Simulation summary

* La6CO5 (C2/m): r²SCAN (remark: metallic, and in good metals electrons carry most of the heat) K/μ 1.93, longitudinal wave speed cL 5.42 km/s, vt 3.00 km/s, average sound velocity 3.34 km/s, Debye temperature θD 382 K, amorphous limit of the lattice thermal conductivity 0.94 W m-1 K-1
* K₂TeO₃ (No. 9): MACE-MPA-0 (machine-learned potential) (remark: without LO-TO splitting) highest optical phonon frequency at Γ 677 cm-1
* Tb₂GeB₂O₈ (No. 60), evaluated at temperature T = 300 K: r²SCAN frequency at 50% cumulative lattice thermal conductivity 59 cm-1, frequency at 90% cumulative lattice thermal conductivity 253 cm-1
* zircon (ZrSiO₄): fully quasi-harmonic phonons in HSE06 (with r²SCAN's k-mesh correction) directionally averaged coefficient of linear thermal expansion at room temperature from HSE06 within the full quasiharmonic approximation 2.9 10⁻⁶/K [measured: linear thermal expansion coefficient 4.6 10⁻⁶/K (zircon, ceramic, mean up to 1000 C)]
* MgCoFe₄O₈ (No. 160): r²SCAN+U effective hole mass parallel to the ab plane 2.0 m_e, c-axis hole effective mass 2.2 m_e
* Li₄MgPt₂Al (No. 115): r²SCAN interband imaginary permittivity ε″ at 3 eV 6.0, interband imaginary permittivity ε″ at 5 eV 4.9
* KPt₂Se₃ (No. 166): r²SCAN+rVV10 root-mean-square displacement of potassium along the c axis at 298 K 0.136 Å, r.m.s. amplitude of thermal vibration of K transverse to the c-axis at T = 298 K 0.175 Å, root-mean-square displacement of platinum along the c axis at 298 K 0.135 Å, r.m.s. amplitude of thermal vibration of Pt transverse to the c-axis at T = 298 K 0.087 Å, root-mean-square displacement of selenium along the c axis at 298 K 0.136 Å, r.m.s. amplitude of thermal vibration of Se transverse to the c-axis at T = 298 K 0.101 Å
* LaBiAl₂O₆ (No. 146): SevenNet-l3i5 (machine-learned potential) atomic volume 11.2 Å^3/atom
* Y₃ScMg₆ (No. 11): r²SCAN DOS at EF 0.75 per eV per atom
* Sc₃Hf₂TaN₆ (No. 12): r²SCAN dNN(Hf–N) 2.22 Å, dNN(Ta–N) 2.22 Å, dNN(Sc–N) 2.25 Å
* perovskite BaSnO₃, Dy dopant on a Ba site: r²SCAN with HSE06 band edges (remark: further charges may be stable; 4f levels left out) transition level ε(1+/0) measured from the VBM 2.50 eV, transition level ε(1+/0) measured down from the CBM 0.01 eV
* Ba₂Pd(AsO₄)₂ (No. 12): HSE06 calculated electronic band gap 3.67 eV
* CaNbIr (No. 129): r²SCAN (remark: metallic, and in good metals electrons carry most of the heat) K/μ 2.51, longitudinal wave speed cL 4.19 km/s, vt 2.14 km/s, average sound velocity 2.39 km/s, Debye temperature θD 249 K, amorphous limit of the lattice thermal conductivity 0.58 W m-1 K-1
* CdIn₂O₄ (No. 111): DD-r²SCANH calculated minimum vertical band gap 2.616 eV
* AuGaSe₂ (No. 84): PET-OMat-S (machine-learned potential) lowest zone-centre optic mode frequency (negative when imaginary) 40.24 cm-1
* SrY2O4 (Pnma), interstitial H: DD-RSH-CAM transition level ε(1+/1-) measured from the VBM 4.64 eV, transition level ε(1+/1-) measured down from the CBM 2.17 eV